Computed values

Cs4RbCuO2Se (P4/mmm)
functional: SevenNet-l3i5 (machine-learned potential)
conventional cell volume (9 atoms): 328.1 Å³

PoTeSe4 (P2/m)
functional: optB88-vdW
volume of the conventional unit cell: 348.7 Å³
number of atoms in the cell: 12
volume per atom: 29.05 Å³

K2TeO3 (P6_3)
functional: r2SCAN+rVV10
unit cell volume (Z = 2): 233.0 Å³
volume per atom: 19.42 Å³

Mg2YCo2 (I4/mmm)
functional: DFT (r2SCAN)
conventional cell volume (10 atoms): 191.9 Å³
volume per atom: 19.19 Å³

ZrMoN2 (P-3m1)
functional: MACE-MPA-0 (machine-learned potential)
cell volume: 45.61 Å³
number of atoms in the cell: 4

rock-salt GeTe
functional: PET-OMAD-S (machine-learned potential)
unit cell volume: 205.2 Å³
number of formula units Z: 4

K2BeSnTe4 (I-42m)
functional: r2SCAN+rVV10
cell volume: 505.9 Å³
number of atoms in the cell: 16

MgBi2Te4 (R-3m)
functional: r2SCAN+rVV10
unit cell volume (hexagonal axes): 684.7 Å³
number of formula units Z: 3

Hg2SeTe (Pmm2)
functional: DFT-PBEsol
unit cell volume: 379.2 Å³
number of formula units Z: 3
volume per atom: 31.60 Å³

Hf2NiRhCu2Al2 (P-4m2)
functional: DFT (r2SCAN)
unit-cell volume (8 atoms): 117.3 Å³
volume per atom: 14.66 Å³

Ba2MgAu (P4/mmm)
functional: PET-OMat-S (machine-learned potential)
unit cell volume: 147.5 Å³
number of formula units Z: 1

orthorhombic ZnGeN2
functional: PET-MAD-S 1.6 (machine-learned potential)
unit-cell volume: 181.5 Å³
number of formula units Z: 4